compound	symmetry	method	result
N1 Nb1 O7 Rb4 Sr2 Zr1	P1	r2SCAN+rVV10	unit cell volume (16 atoms) 270.9 Å³
Ca2Pd3Au	R-3m	DFT (r2SCAN)	unit cell volume (hexagonal axes) 348.4 Å³; number of atoms in the cell 18